Simulation summary

DFT (r2SCAN) run on tetragonal Hf₂Nb₂Au [I4/mmm, tetragonal] finished: shear modulus = 55.3 GPa, Young's modulus = 148 GPa, Poisson ratio = 0.34, density = 12.8 g/cm³, hydrostatic bulk modulus = 152 GPa, universal anisotropy index = 0.08
DFT (r2SCAN) run on tetragonal sodium azide [I4/mcm, tetragonal] finished: shear modulus = 19 GPa, Young's modulus = 49 GPa
DFT (r2SCAN) run on YbPb3 [Pm-3m] finished: shear modulus = 19.8 GPa, Young's modulus = 52.1 GPa, Poisson ratio = 0.32, density = 11.4 g/cm³, hydrostatic bulk modulus = 47.0 GPa, universal anisotropy index = 0.09
DFT (r2SCAN) run on TiNb2Ga2 [P4/mbm] finished: shear modulus = 106 GPa, Young's modulus = 261 GPa, Poisson ratio = 0.23, density = 7.47 g/cm³, hydrostatic bulk modulus = 163 GPa, universal anisotropy index = 0.30
DFT (r2SCAN) run on Ga2GeO5 [Cmcm] finished: shear modulus = 81 GPa, Young's modulus = 215 GPa
DFT (r2SCAN) run on rhombohedral Zr₃Ru₄In [R3̄m, rhombohedral] finished: shear modulus = 89 GPa, Young's modulus = 232 GPa
DFT (r2SCAN) run on monoclinic SrCa₄P₈ [C2/m, monoclinic] finished: shear modulus = 39.7 GPa, Young's modulus = 95.8 GPa, Poisson ratio = 0.21, density = 2.74 g/cm³, hydrostatic bulk modulus = 54.4 GPa, universal anisotropy index = 0.25
DFT (r2SCAN) run on tetragonal ordered Sr₀.₅Ca₀.₅CuO₂ [I4/mmm, tetragonal] finished: shear modulus = 75.1 GPa, Young's modulus = 189 GPa, Poisson ratio = 0.26, density = 5.32 g/cm³, hydrostatic bulk modulus = 122 GPa, universal anisotropy index = 0.99
DFT (r2SCAN) run on tetragonal Ta₃RhPt₂ [P4/mmm, tetragonal] finished: shear modulus = 111 GPa, Young's modulus = 292 GPa, Poisson ratio = 0.32, density = 18 g/cm³, hydrostatic bulk modulus = 263 GPa, universal anisotropy index = 1.7
DFT (r2SCAN) run on tetragonal La₂InGe₂ [P4/mbm, tetragonal] finished: shear modulus = 34.9 GPa, Young's modulus = 87.9 GPa, Poisson ratio = 0.26, density = 6.73 g/cm³, hydrostatic bulk modulus = 59.6 GPa, universal anisotropy index = 0.60
DFT (r2SCAN) run on tetragonal niobium(IV) fluoride [I4/mmm, tetragonal] finished: shear modulus = 35 GPa, Young's modulus = 85 GPa
DFT (r2SCAN) run on Ba4Mo3O10 [I4/mmm] finished: shear modulus = 72 GPa, Young's modulus = 187 GPa